Computed values

Within r²SCAN, NaLiNpS3 in P21/m is found to have a mh* (∥ b) of 4.3 m_0 and a mh* at 7° from [101] of 17 m_0. Within r2SCAN+rVV10 shifted to the HSE06 gap, RbPH in P1, #1 is found to have a n∞ of 1.86, an electronic dielectric constant of 3.46, a refractive index at a wavelength of 589 nm of 1.95, a birefringence in the long-wavelength limit of 0.195, a refractive-index anisotropy at 589 nm of 0.248 and a reciprocal dispersive power of 10. Within r²SCAN, intermetallic HfTaMn in Imma, #74 is found to have a reflectance at 450 nm of 58 %, a reflectance at 550 nm of 59 %, a reflectance at 633 nm of 59 % and a reflectance at 650 nm of 59 %. The (010) surface of HfFe in Cmcm was studied in r²SCAN, where its workfunction equals 3.82 eV.